Simulation summary

- Sr3SiO(100) surface (Pnma): r²SCAN (remark: on (100), C next to Sr, H to O and Sr) dissociation barrier of adsorbed CH4 (r2SCAN) 0.81 eV, kinetic barrier to dissociative adsorption of CH4 gas with the r2SCAN meta-GGA 0.702 eV, DFT-r2SCAN transition-state energy for bond cleavage in CH4 0.70 eV